DFT results

When rhombohedral MgFeF6 (R-3, rhombohedral) is calculated with DFT (r2SCAN) (remark: doubtful: two programs disagree under PBEsol), the unit cell volume (hexagonal axes, 24 atoms) is 289.6 Å³. When tetragonal NaScTe2 (I4/mcm, tetragonal) is calculated with SCAN, the unit cell volume is 506.1 Å³ and the number of formula units Z is 4.